Simulation summary

Within PET-OMat-S (machine-learned potential), SiGe₂ (Cm) is found to have a unit-cell volume of 270.5 Å³ and a number of formula units Z of 4.
Within r2SCAN meta-GGA, Al₅InP₆ (P31m) is found to have a unit-cell volume of 255.8 Å³, a number of atoms in the cell of 12 and a volume per atom of 21.32 Å³.
C₁₆H₁₅BrN₂O₂ (Cc) was studied in r2SCAN+rVV10, where its volume of the conventional unit cell equals 1348 Å³, its number of formula units Z equals 4 and its volume per atom equals 9.360 Å³.
Within r2SCAN+rVV10, AgCo2Se4 (C2/m) is found to have a unit-cell volume (28 atoms) of 489.2 Å³ and a volume per atom of 17.47 Å³.
potassium chromate (K₂CrO₄) (Pnma) was studied in B3LYP, where its conventional cell volume equals 499.2 Å³ and its number of atoms in the cell equals 28.
Within r2SCAN meta-GGA, C40 TaSi2 (P6222) is found to have a unit-cell volume (Z = 3) of 129.7 Å³.
CdHgTe₂ (P3m1) was studied in r2SCAN meta-GGA, where its cell volume V (4 atoms) equals 141.8 Å³.
Within r2SCAN+rVV10, CsTi₂Bi₂O (P4/mmm) is found to have a volume of the conventional unit cell of 155.3 Å³ and a number of atoms in the cell of 6.